* Hf2ZrPd9 in P4/mmm, neutral Hf vacancy, 24-atom cell: r2SCAN meta-GGA average outward movement of the atoms coordinating the defect site -0.015 Å, max. displacement of host atoms 0.149 Å
* Co7CuNb3Ti in Cm, No. 8, neutral missing Co atom (VCo) (next to 6 Co), 36 atoms/cell: r2SCAN meta-GGA average outward movement of the atoms coordinating the defect site -0.114 Å, max. displacement of host atoms 0.229 Å
* Ti2TaNbC4 in Pmmm, neutral Nb vacancy, 32-atom cell: r2SCAN meta-GGA average outward movement of the atoms coordinating the defect site 0.045 Å, max. displacement of host atoms 0.067 Å
* As2Nb5P4Ta in P1, No. 1, neutral As antisite on the Nb site (AsNb) (site 3 of 5), 48 atoms/cell: r2SCAN meta-GGA average outward movement of the atoms coordinating the defect site 0.059 Å, max. displacement of host atoms 0.102 Å
* Ba2BiO6Sc in R-3, No. 148, neutral missing O atom (VO), 30 atoms/cell: GGA-PBEsol average outward movement of the atoms coordinating the defect site -0.027 Å, max. displacement of host atoms 0.460 Å
* Al3As4Ga4P3 in Imm2, No. 44, neutral missing Al atom (VAl) (site 3 of 3), 28 atoms/cell: r2SCAN meta-GGA average outward movement of the atoms coordinating the defect site -0.024 Å, max. displacement of host atoms 0.075 Å
* InSe3Sn in P-1, No. 2, neutral Se antisite on the In site (SeIn), 30 atoms/cell: r2SCAN meta-GGA average outward movement of the atoms coordinating the defect site 0.107 Å, max. displacement of host atoms 0.459 Å
* Au6CaGa2 in P-31m, No. 162, neutral missing Ga atom (VGa), 27 atoms/cell: r2SCAN meta-GGA average outward movement of the atoms coordinating the defect site 0.004 Å, max. displacement of host atoms 0.217 Å
* CoMg13 in C2/m, No. 12, neutral missing Mg atom (VMg) (site 2 of 5), 28 atoms/cell: r2SCAN meta-GGA average outward movement of the atoms coordinating the defect site -0.066 Å, max. displacement of host atoms 0.426 Å
* Cd7SSe2Te4 in Cm, No. 8, neutral missing Cd atom (VCd) (site 4 of 7), 28 atoms/cell: r2SCAN meta-GGA average outward movement of the atoms coordinating the defect site -0.087 Å, max. displacement of host atoms 0.224 Å